LiAl2AsS2 [I-4m2, tetragonal], germanium incorporated on the arsenic sublattice (Ge_As); the study of a defect (r²SCAN+rVV10, along one configuration coordinate); room-temperature width of the acceptor's emission band: 0.38 eV; defect's Huang-Rhys factor: 9.4
CuBS2 [I-42d, tetragonal], phosphorus incorporated on the sulfur sublattice (P_S); the study of a defect (r²SCAN, along one configuration coordinate); room-temperature width of the acceptor's emission band: 0.16 eV